At the r2SCAN+rVV10 level, Mn₂SeTe (space group P3m1) (remark: not the ground state) shows a net moment per formula unit of 10.0 μB.
At the DFT (r2SCAN) level, NiRh₁₄Ir (space group Amm2) shows a total magnetic moment per formula unit of 0.00 μB.